DFT results

Calculations on CsI2 (I4/mmm) with r2SCAN+rVV10 yield a magnetic moment of 0.00 μB per formula unit.